Computed values

orthorhombic SiS2, temperature: 300 by HSE06+D3 => HSE06 BTE lattice thermal conductivity κL in the best-conducting direction at room temperature 37.93 W/mK, directionally averaged lattice thermal conductivity κL of the isotopically pure crystal at room temperature from the HSE06 phonon BTE 13.91 W/mK, four-phonon scattering fraction for heat-carrying phonons at room temperature (BTE, HSE06) 18.4 %, HSE06 BTE mean free path Λ50 at 50% thermal conductivity accumulation at room temperature 31.3 nm, lattice contribution to the a-axis thermal conductivity at room temperature (HSE06 + BTE) 1.55 W/mK, lattice thermal conductivity along the b axis at room temperature from the Boltzmann transport equation with HSE06 1.45 W/mK
CsGaS2-mC16, temperature: 300 by hybrid DFT (HSE06) => HSE06 BTE lattice thermal conductivity κL in the best-conducting direction at room temperature 3.18 W/mK, directionally averaged lattice thermal conductivity κL of the isotopically pure crystal at room temperature from the HSE06 phonon BTE 1.31 W/mK, four-phonon scattering fraction for heat-carrying phonons at room temperature (BTE, HSE06) 25.7 %, HSE06 BTE mean free path Λ50 at 50% thermal conductivity accumulation at room temperature 6.8 nm, lattice contribution to the a-axis thermal conductivity at room temperature (HSE06 + BTE) 0.72 W/mK, lattice thermal conductivity along the b axis at room temperature from the Boltzmann transport equation with HSE06 0.29 W/mK
delafossite CuAlO2 (space group R-3m, no. 166), temperature: 300, grain: 20 by hybrid DFT (HSE06) => HSE06 BTE lattice thermal conductivity κL in the best-conducting direction at room temperature 76.60 W/mK, directionally averaged lattice thermal conductivity κL of the isotopically pure crystal at room temperature from the HSE06 phonon BTE 62.13 W/mK, four-phonon scattering fraction for heat-carrying phonons at room temperature (BTE, HSE06) 8.7 %, HSE06 BTE mean free path Λ50 at 50% thermal conductivity accumulation at room temperature 89.4 nm, lattice contribution to the a-axis thermal conductivity at room temperature (HSE06 + BTE) 53.20 W/mK, lattice thermal conductivity along the b axis at room temperature from the Boltzmann transport equation with HSE06 53.20 W/mK; vs measured: thermal conductivity = 3.5 W/(m K) (delafossite, 298 K)
pseudobrookite Sc2TiO5, temperature: 300 by hybrid DFT (HSE06) => HSE06 BTE lattice thermal conductivity κL in the best-conducting direction at room temperature 9.64 W/mK, directionally averaged lattice thermal conductivity κL of the isotopically pure crystal at room temperature from the HSE06 phonon BTE 9.25 W/mK, four-phonon scattering fraction for heat-carrying phonons at room temperature (BTE, HSE06) 8.0 %, HSE06 BTE mean free path Λ50 at 50% thermal conductivity accumulation at room temperature 36.5 nm, lattice contribution to the a-axis thermal conductivity at room temperature (HSE06 + BTE) 9.57 W/mK, lattice thermal conductivity along the b axis at room temperature from the Boltzmann transport equation with HSE06 8.51 W/mK